Simulation summary

| Crystal | Symmetry | System | Theory | Remark | Result |
|---|---|---|---|---|---|
| MgIn2S4 | Imma | - | r²SCAN+D4 | - | theoretical VBM–CBM gap 1.57 eV |
| In₃BiO₇ | Cmcm, no. 63 | - | SevenNet-0 (machine-learned potential) | - | frequency of the lowest Γ-point optical mode (negative values denote imaginary frequencies) -44.61 cm^-1 |
| RbNdTe2 | R-3m | at 300 K | r²SCAN+rVV10 | - | single-grain lattice thermal conductivity κ_l (a axis, 100 nm grain) 2.4 W/(m·K); intragrain lattice thermal conductivity along b for a grain size of 100 nm 2.4 W/(m·K); grain-interior phonon thermal conductivity parallel to c at 100 nm grain size 1.5 W/(m·K) |
| AlP(110) on top of CuBr(110) | - | - | r²SCAN+rVV10 | - | interfacial separation energy per unit area 1.25 J m-2; shortest cross-interface distance d_min 2.18 Å; interface dipole barrier 0.35 eV |
| Ti₅Co | P6₃/mmc, no. 194 | - | r2SCAN | - | magnetic moment on the cobalt atom 0.39 μ_B |
| Zr₂PdAu | P4/mmm, no. 123 | - | r2SCAN | - | reflectance trough wavelength 390 nm; dip reflectivity R_dip 33 % |
| Co₂AlGe₂ | P3̄m1, no. 164 | - | vdW-DF2 | - | bulk modulus B_0 102 GPa |
| Sc₆Ru₅Fe | C2/m, no. 12 | Pd dopant on a Ru site (site 1 of 3), 1 in 10 | PBEsol | - | substitution energy -1.15 eV |
| Li6NIBr2 | C2/m | - | r2SCAN | - | ΔE_hull 18 meV/atom; E_coh 2.97 eV/atom; ρ_calc 2.85 g/cc; formation energy E_f calculated with spin–orbit coupling (SOC) -1.151 eV/atom |
| Ti₂WNi | Fm3̄m, no. 225 | +0.5% uniaxial strain along [001] | HSE06 | - | frequency of the lowest Γ-point optical mode (negative values denote imaginary frequencies) 195.4 cm^-1 |
| TaNbW | Fmm2, no. 42 | - | r2SCAN | - | ⟨V_Bader⟩(Ta) 17.0 Å^3; ⟨V_Bader⟩(Nb) 16.1 Å^3; ⟨V_Bader⟩(W) 18.5 Å^3 |
| Pb7Sb8S19 | C2/c | - | r²SCAN+rVV10 | - | per-atom electron population of the occupied S(3p) states 4.6; occupied S 3p band centre relative to the VBM -2.49 eV |
| NaBeSb | P6₃/mmc, no. 194 | at 600 K | r2SCAN | - | median heat-carrier speed in the most thermally conductive direction 2.3 km/s; τ_median of heat carriers along the axis of largest κ 4.6 ps |
| Ho₂Ti₂O₅S₂ | I4/mmm, no. 139 | - | r²SCAN shifted to the HSE06 gap | 4f levels left out | theoretical absorption edge offset above E_g 0.91 eV; photon energy hν at the 10 per micron onset of direct absorption 3.54 eV; coefficient of direct absorption for 589 nm light 0.050 per μm; ideal solar cell efficiency η (thickness L = 0.5 μm, direct absorption) 6.5 % |
| ScZrZn₂ | Fm3̄m, no. 225 | - | MACE-MPA-0 (machine-learned potential) | - | volume 18.4 Å3/atom |
| Y2Ge | Cmcm | - | r2SCAN | - | ρ_calc 5.30 g/cc; formation energy with respect to competing phases 63 meV/atom; E_coh 4.80 eV/atom; Fermi-level density of states 0.48 per eV per atom |